First-principles data

At the GGA-PBEsol level, Pd8CuSi2 in No. 71 shows a cell volume V (22 atoms) of 308.9 Å³.
At the Stillinger-Weber (force field) level, HgZn4Se2STe2 in No. 160 shows a cell volume V (hexagonal axes) of 757.5 Å³ and a number of formula units Z of 3.
According to r²SCAN, Co2Pt in I4/mmm has a cell volume V (Z = 2) of 74.70 Å³.
At the SevenNet-0 (machine-learned potential) level, PbSWO6 in P3 shows a cell volume V of 140.3 Å³ and a number of atoms in the cell of 9.